Computed values

crystal	symmetry	method	result
CrN2 (chromium dinitride)	P63/mmc	r2SCAN, quasi-harmonic to first order	r2SCAN-calculated average linear thermal expansivity at T = 300 K 3.7 ppm/K; linear thermal expansivity α averaged from 300 K to 1000 K using the r2SCAN meta-GGA 5.6 ppm/K; r2SCAN-calculated mean Grüneisen constant at 300 K 1.22; r2SCAN thermal pressure coefficient at 300 K 3.49 MPa/K
HfTe4	P4/mcc	r2SCAN, quasi-harmonic to first order	r2SCAN-calculated average linear thermal expansivity at T = 300 K 11.9 ppm/K; linear thermal expansivity α averaged from 300 K to 1000 K using the r2SCAN meta-GGA 11.8 ppm/K; r2SCAN-calculated mean Grüneisen constant at 300 K 0.84; r2SCAN thermal pressure coefficient at 300 K 1.05 MPa/K; r2SCAN a-axis CTE at 300 K 11.6 ppm/K; α_b (300 K, r2SCAN) 11.6 ppm/K
ScSbO4	I41md	r2SCAN, quasi-harmonic to first order	r2SCAN-calculated average linear thermal expansivity at T = 300 K 3.8 ppm/K; linear thermal expansivity α averaged from 300 K to 1000 K using the r2SCAN meta-GGA 5.2 ppm/K; r2SCAN-calculated mean Grüneisen constant at 300 K 0.81; r2SCAN thermal pressure coefficient at 300 K 2.09 MPa/K